H4 N1 O3 P1 in P2_12_12_1
functional: HSE06 hybrid DFT
calculated minimum direct band gap: 7.44 eV
calculated band gap with SOC: 7.39 eV

Cu2 Hf2 Mg1 in P4/mbm
functional: r2SCAN meta-GGA
volume-normalised absorption cross-section of a small spherical particle in water over 400–700 nm: 19 μm²/μm³
volume-normalised absorption cross-section of a small spherical particle in water over 700–1350 nm: 4.6 μm²/μm³

Ca2ZrO4 in Pbam, Al on Zr's site
functional: r2SCAN with HSE06 band edges
(0/−) defect level above the top of the valence band: 1.30 eV
(0/−) defect level below the bottom of the conduction band: 4.16 eV

Mo2 Ru1 Te4 in P1
functional: r2SCAN+rVV10
formation energy from the elements: -0.3 eV per atom